Simulation summary

formula & space group & system & theory & V/N [Å3/atom] \\
\hline
Ba12Sr3In intermetallic & No. 123 & - & r2SCAN & 59.5 \\
potassium calcium bromide (K2Ca3Br8) & No. 12 & - & r²SCAN+rVV10 & 35.7 \\
Au2Zn3Cu3 intermetallic & No. 59 & m/n superlattice, m = 2, n = 2 & BEEF-vdW & 14.9 \\
Sn2SiGe2 & No. 160 & under an applied pressure of 2 GPa & r2SCAN & 26.1 \\
Ta8Sn intermetallic & No. 139 & - & r2SCAN & 18.4 \\
Nb7C2N5 & No. 71 & -2% equibiaxial strain in (010) & PBEsol & 10.3 \\
ScHfAg2Sn2 intermetallic & No. 156 & - & r2SCAN & 20.9 \\
Ag2HgCl3I & No. 1 & - & PBEsol & 29.8 \\